Simulation summary

Al2SbAs in P-4m2 by TPSS → volume of the unit cell 105.8 Å³, number of formula units Z 1
Li3BS3 in R3c by r2SCAN → cell volume (hexagonal axes) 726.2 Å³, number of atoms in the cell 42, volume per atom 17.29 Å³
InLaS<sub>2</sub> in Amm2 by PBEsol → conventional cell volume 183.1 Å³, number of atoms in the cell 8, volume per atom 22.89 Å³
Zn<sub>2</sub>Pt<sub>2</sub>Rh<sub>2</sub>VNb in C222 by SevenNet-l3i5 (machine-learned potential) → volume of the unit cell 238.4 Å³, number of atoms in the cell 16, volume per atom 14.90 Å³
PdCo<sub>4</sub>Pt in P3m1 by EAM (force field) → unit cell volume (6 atoms) 75.03 Å³
In<sub>2</sub>Ag<sub>3</sub> in Fddd by PBEsol → volume of the conventional unit cell (Z = 8) 777.2 Å³
TiHf<sub>2</sub>Hg in P4/mmm by r2SCAN+SOC → unit cell volume 80.68 Å³, number of atoms in the cell 4
Si<sub>3</sub>GeSn<sub>2</sub> in F222 by PBE → conventional cell volume 489.8 Å³, number of atoms in the cell 24, volume per atom 20.41 Å³